First-principles data

We ran HSE06 on CaGa2Te4 (I422) and found that its electronic permittivity is 8.79, its refractive index is 2.96, its birefringence is 0.473, its reflectance below the gap is 0.246 and its electronic polarisability is 37.3 Å³ per formula unit. When MoCrFe (Imma) is calculated with r2SCAN, the mean Bader charge (Mo) is 0.25 e, the mean Bader charge (Cr) is 0.15 e and the mean Bader charge (Fe) is -0.39 e. When double perovskite LiLa$_2$RuO$_6$ ((001) biaxial strain, ε$_∥$ = +2.4%, ε$_⊥$ = 0) is calculated with PBEsol, the net magnetic moment is 0.30 μB/atom. When Mg2HfZrRh2Ga2 (Fmm2) is calculated with PET-MAD-S 1.6 (machine-learned potential), the formation energy is -0.55 eV/atom. We ran vdW-DF2 on ZrAu$_2$ (I4/mmm) and found that its net magnetic moment is 0.08 μB/atom. When electrons in UH12C8O6 (P-1) is calculated with r2SCAN+SOC (remark: The electrons are so heavy that they may hop rather than move in bands, which the calculation assumes), the highest power factor over relaxation time (300 K) is 1.1 ×10¹⁰ W/(m K² s), the highest power factor over relaxation time (600 K) is 0.61 ×10¹⁰ W/(m K² s) and the highest power factor over relaxation time (900 K) is 0.43 ×10¹⁰ W/(m K² s). When Mg$_7$ZnO$_8$ (R$\bar{3}$m) is calculated with mTASK, the computed band gap is 5.53 eV. When Ba$_2$Mg$_3$F$_{10}$ (C2/m) is calculated with r2SCAN, the mean Bader basin volume (Ba) is 22.6 Å³, the mean Bader basin volume (Mg) is 4.4 Å³ and the mean Bader basin volume (F) is 13.9 Å³.